Calculated properties

r2SCAN+rVV10 with HSE06 band edges run on monolayer ZrSeS stacked on monolayer WS2 (remark: this method failed a lab check: barrier for holes) finished: band offset VBM(bottom layer) − VBM(top layer) = 0.358 eV
r2SCAN+rVV10 run on RuHgTlCl6 (C2, no. 5), 99Ru Mössbauer spectrum finished: Ru Mössbauer isomer shift with respect to ruthenium metal = -0.61 mm/s, nuclear quadrupole coupling constant of ruthenium = 1.18 mm/s, principal component of the electric field gradient at the ruthenium site = 15.3 ×10²¹ V/m², EFG asymmetry (Ru) = 0.56
r2SCAN+U run on Sr2ZnNiO5 (P-62m) finished: density ρ = 5.25 g/cm³, decomposition energy (negative if stable) = 102 meV/atom
r²SCAN run on orthorhombic Cu5CsS3 finished: bulk-to-shear modulus ratio = 2.50, P-wave velocity VP = 3.42 km s⁻¹, shear wave velocity = 1.75 km s⁻¹, average speed of sound = 1.96 km s⁻¹, Debye characteristic temperature = 220 K, amorphous limit of the lattice thermal conductivity = 0.55 W/mK
PET-OMat-S (machine-learned potential) run on AlIn4As3Sb2 (Imm2, no. 44) finished: lowest optical phonon frequency at Γ (imaginary shown as negative) = 35.78 cm^-1
r²SCAN run on RuMnSrAs2 (I-4m2, no. 119), (0 0 1) surface plane, a half-occupied layer of Sr termination above As finished: local magnetic moment of the topmost Mn atoms = 3.43 μ_B
DD-RSH-CAM run on Sr2MgWO6 (strontium magnesium tungstate) (I4/m, no. 87), O monovacancy, 8h site at (0.22, 0.29, 0) (remark: further charges may be stable) finished: (2+/1+) level relative to the valence band maximum = 4.40 eV, (2+/1+) level's depth below the conduction band minimum = 1.35 eV, (1+/0) level relative to the valence band maximum = 4.68 eV
r²SCAN run on Pt4NiMo (P2/c, no. 13) finished: formation energy = -0.2 eV atom⁻¹
HSE run on Zn2MoO4(TeO3) (P21) finished: formation energy = -1.6 eV atom⁻¹
r²SCAN run on Cr2Sc2C3 (C2/m, no. 12) finished: elastic stiffness constant C44 = 81.7 GPa, elastic stiffness constant C55 = 82.7 GPa, elastic stiffness constant C66 = 108 GPa, elastic stiffness constant C15 = -17.3 GPa, elastic stiffness constant C25 = 15.9 GPa, elastic stiffness constant C35 = 14.1 GPa
r2SCAN+rVV10 run on TbNaSe2 (R-3m, no. 166), 300 K finished: cubic force at classical thermal amplitudes (% of harmonic) = 21, percent 4-phonon contribution to τ⁻¹ of heat-carrying phonons = 12, percentage contribution of tunneling to thermal conductivity = 3
HSE06 with spin–orbit coupling run on GaAsSb (81.25% Sb)–InGaAs (68.75% In) heterointerface grown on InP(001) finished: band offset CBM(second layer) − CBM(first layer) = -0.768 eV, band offset VBM(first layer) − VBM(second layer) = 0.616 eV, calculated Eg(first layer) = 0.630 eV, calculated Eg(second layer) = 0.477 eV
r²SCAN run on Au10CaSr (Pmmm, no. 47) finished: Fermi-level DOS projected onto Sr 4d orbitals (per eV per Sr atom) = 0.35, Fermi-level DOS projected onto Ca 3d orbitals (per eV per Ca atom) = 0.25, Fermi-level DOS projected onto Au 5d orbitals (per eV per Au atom) = 0.084
r2SCAN+rVV10 run on C9H7N5 (P-1, no. 2) finished: electron density-of-states effective mass = 3.4 m0, effective conduction band density of states (300 K) = 1.6e+20 per cm³, energy separation between the two lowest conduction bands = 0.00 eV, effective mass (holes) = 4.4 m0, density-of-states mass md* for holes = 6.9 m0, effective density of states for holes at T = 300 K = 4.6e+20 per cm³
r²SCAN run on AuSr4N (I41/a, no. 88) finished: average Bader volume per Sr atom = 27.3 Å^3, average Bader volume per Au atom = 62.2 Å^3, average Bader volume per N atom = 28.8 Å^3
r2SCAN with spin–orbit coupling run on GeSe (germanium selenide) (R-3m, no. 166), holes (remark: The undoped crystal's own electrons and holes change the coefficient by 10 μV/K or more up to 10¹⁹ per cm³ at 300 K, up to 10²⁰ at 600 K and up to 10²⁰ at 900 K, and the second set's often at heavier doping and lower temperature too. Those values, of which some even have their sign reversed, hang on the gap, and on giving electrons and holes the same relaxation time. r2SCAN usually makes a gap too narrow. HSE06 gives these bands a gap of 0.23 eV) finished: (S²σ/τ)_max at T = 300 K = 5.0 ×10¹⁰ W/(m K² s), (S²σ/τ)_max at T = 600 K = 13 ×10¹⁰ W/(m K² s), (S²σ/τ)_max at T = 900 K = 22 ×10¹⁰ W/(m K² s)
r2SCAN+rVV10 run on Y8PtTe4S3 (R-3m) finished: principal component of the electric field gradient at the sulfur site = 1.52 ×10²¹ V/m², EFG asymmetry (S) = 0.70, S quadrupolar coupling magnitude = 2.55 MHz, highest nuclear quadrupole resonance frequency of sulfur = 1.37 MHz
r2SCAN+D3(BJ) run on XeC2O4F2 (C2/m, no. 12), -4.5% (100) biaxial strain finished: calculated band gap Eg = 3.8 eV
r2SCAN+rVV10 run on SnHgSe (Cmme, no. 67), (0 0 1) surface plane finished: vacuum work function = 4.1 eV
r2SCAN+U+rVV10 run on VCs2Cl4F2 (C2/m, no. 12) finished: splitting between the top valence band and the next same-spin band = 0.14 eV
r2SCAN+rVV10 run on BiIBr4 (C2/c, no. 15) finished: effective mass of electrons in the [101] direction = 0.52 m0, conduction-band effective mass at 3° from [10−1] = 5.8 m0, electron effective mass along b = 6.3 m0
r2SCAN+rVV10 run on C11H8FN3O (Pc, no. 7) finished: average Bader volume per C atom = 9.2 Å^3, average Bader volume per H atom = 5.6 Å^3, average Bader volume per O atom = 17.8 Å^3, average Bader volume per N atom = 15.2 Å^3, average Bader volume per F atom = 15.2 Å^3
r²SCAN run on TlPuC2O6 (C2/c, no. 15) finished: shortest C–O distance = 1.27 Å, shortest Pu–O distance = 2.37 Å, shortest Tl–O distance = 2.90 Å
r2SCAN with HSE06 band edges run on Li3BN2 (P21/c), S on N's site, site 4e at 0.49 0.2 0.13 finished: zero-phonon line for hole capture in charge state 0 = 3.18 eV, lattice relaxation energy for hole capture by the 0 charge state = 1.62 eV, average phonon energy ⟨ħω⟩ for hole trapping at a defect of charge 0 = 73 meV, lower bound on the Huang–Rhys factor S for hole capture in charge state 0 = 22.3, classical nonradiative hole-trapping barrier (defect charge 0 before capture) = 0.37 eV, PL band maximum ħω_max for radiative capture of a VBM hole in charge state 0 = 1.56 eV
r2SCAN+rVV10 run on zinc-blende beryllium polonide finished: rigidity modulus = 35 GPa, Young's modulus (Y) = 86 GPa
r²SCAN run on GaPtV (Cmmm, no. 65) finished: mean Bader charge on vanadium atoms = 0.86 e, mean Bader charge on platinum atoms = -1.22 e, mean Bader charge on gallium atoms = 0.36 e
r2SCAN+rVV10 run on CuAu(101) coating on Hf-terminated aluminium diboride-structured HfB2(0001) finished: W_sep = 4.08 J m-2, W_adh (upper limit 2 × metal surface energy) = 2.81 J m-2, wetting angle θ = 0 deg, metal–substrate distance = 2.25 Å
r²SCAN run on Sn15Ca4Sr (P4/mmm, no. 123) finished: CIE L* = 94, CIELAB a* = -1, b* value = 3, CIELAB chroma C* = 3
r²SCAN run on Ce2AlGe6 (C2/m) finished: elastic stiffness constant C11 = 130 GPa, elastic stiffness constant C12 = 61.5 GPa, elastic stiffness constant C13 = 36.4 GPa, elastic stiffness constant C22 = 119 GPa, elastic stiffness constant C23 = 35.3 GPa, elastic stiffness constant C33 = 146 GPa
r2SCAN+rVV10 run on MgYKBr6 (P-31c, no. 163) finished: principal component of the electric field gradient at the magnesium site = -0.114 ×10²¹ V/m², EFG asymmetry (Mg) = 0.00, Mg quadrupolar coupling magnitude = 0.547 MHz, highest nuclear quadrupole resonance frequency of magnesium = 0.164 MHz, principal component of the electric field gradient at the bromine site = -10.2 ×10²¹ V/m², EFG asymmetry (Br) = 0.28
r2SCAN+U run on Li2FeRh3O8 (R-3m) finished: real relative permittivity (n² − k²) at 633 nm = 6.3, ε2 at 633 nm = 0.50
r2SCAN+rVV10 run on Sr3SnO(100) (Pm-3m)/MgS(100) (Fm-3m) stack (remark: this method failed a lab check: work of separation) finished: W_sep = 1.02 J m-2